Computed values

Within HSE06+BSE, Rb2TeO2F4 (I4/m) (-1.6% uniaxial strain along [001]) is found to have a binding energy of the lowest direct exciton of 3.173 eV and an energy of the lowest bright exciton of 2.748 eV.